Computed values

| compound | symmetry | system | method | result |
|---|---|---|---|---|
| triclinic Ba3Ga4O9 | P-1, no. 2 | electrons as charge carriers | HSE06 + spin-orbit coupling | maximum PF/τ at room temperature 2.6 ×10¹⁰ W/(m K² s); maximum PF/τ at 600 K 7.2 ×10¹⁰ W/(m K² s); maximum PF/τ at 900 K 13 ×10¹⁰ W/(m K² s) |
| sillenite bismuth silicon oxide (100)/monoclinic bismuth vanadate (010) junction | - | - | r2SCAN+rVV10 with HSE06 band edges | ΔEv (Bi12SiO20 relative to BiVO4) 0.127 eV; ΔEc (Bi12SiO20 relative to BiVO4) 0.358 eV |
| monoclinic Cs2KTlF6 | C2/m, no. 12 | - | r²SCAN | r2SCAN band gap before spin-orbit correction 4.58 eV |
| orthorhombic SrAu3Zn2 | Cmcm, no. 63 | - | r²SCAN | E_f -0.5 eV atom⁻¹ |
| monoclinic C13H14CdCl2N2 | P2/c, no. 13 | - | r2SCAN+rVV10 | Vzz(Cl) 6.59 ×10²¹ V/m²; EFG asymmetry parameter η at the Cl site 0.73; magnitude of CQ(Cl) 13.0 MHz; highest zero-field quadrupole resonance frequency of the Cl nuclei 7.06 MHz |
| tetragonal ScTe4(101) slab | P4/mcc, no. 124 | 9.7 Å thick layer | HISS+SOC | calculated lowest direct band-gap energy E_dir 1.169 eV |
| rhombohedral Fr2TaPo3O12 | R-3m, no. 166 | - | r²SCAN | volume-normalized absorption cross section of a small nanosphere in water (400–700 nm) 11 μm²/μm³; volume-normalized absorption cross section of a small nanosphere in water (700–1350 nm) 6.3 μm²/μm³ |
| Ho2ZnS4 | Pnma | at 300 K | r²SCAN | cubic anharmonic force as a percentage of the harmonic force at classical thermal displacements 20; four-phonon percentage of the total scattering rate of heat-carrying phonons 8; off-diagonal contribution to lattice thermal conductivity in percent 4 |